crystal & symmetry & functional & result \\
\hline
AuGe & Cmmm & r²SCAN & unit cell volume 1144 Å³; number of atoms in the cell 56 \\
BiNa$_2$KO$_4$ & I$\bar{4}$2m, no. 121 & HSE06 & unit cell volume 277.5 Å³; number of formula units Z 2 \\
VSbO$_2$F$_6$ & Amm2, no. 38 & r2SCAN+rVV10 & unit cell volume (20 atoms) 245.4 Å³ \\
YFe4Si2 & Pnnm & r²SCAN & unit cell volume (Z = 2) 198.9 Å³ \\
Hg$_5$Br$_2$ & C2/c, no. 15 & r2SCAN+rVV10 & unit cell volume 777.0 Å³; number of atoms in the cell 28; volume per atom 27.75 Å³ \\
TiZr$_2$Hf$_2$C$_3$N$_2$ & C2/m, no. 12 & r²SCAN & unit cell volume 239.0 Å³; number of formula units Z 2 \\
ZnAu$_2$Sr$_5$ & I4/mcm, no. 140 & r²SCAN & unit cell volume (32 atoms) 1104 Å³ \\
W2RuAl5 & P4/mmm & PBEsol & unit cell volume 118.0 Å³; number of atoms in the cell 8 \\
In$_2$Rb$_6$NHS$_5$ & P1, no. 1 & r2SCAN+rVV10 & unit cell volume 430.4 Å³; number of atoms in the cell 15 \\
MnK$_2$CsS$_4$ & I$\bar{4}$2m, no. 121 & PBEsol & unit cell volume 499.5 Å³; number of formula units Z 2 \\
In$_4$NAs$_2$Bi & P3m1, no. 156 & PET-MAD-S 1.6 (machine-learned potential) & unit cell volume (8 atoms) 215.4 Å³; volume per atom 26.92 Å³ \\
Bi$_4$InSe$_7$ & P$\bar{3}$m1, no. 164 & rVV10 & unit cell volume (12 atoms) 353.3 Å³ \\
Ba2Sr2Zn & P4/mmm & PBEsol & unit cell volume 249.4 Å³; number of formula units Z 1 \\
W$_3$Ta$_3$Ga$_2$N$_9$ & P31m, no. 157 & r²SCAN & unit cell volume 225.8 Å³; number of atoms in the cell 17; volume per atom 13.28 Å³ \\
Ba4OBr3Cl3 & P63mc & r2SCAN+rVV10 & unit cell volume 681.6 Å³; number of atoms in the cell 22 \\
SnCdRbCsTe$_4$ & I222, no. 23 & r2SCAN+rVV10 & unit cell volume 598.7 Å³; number of formula units Z 2 \\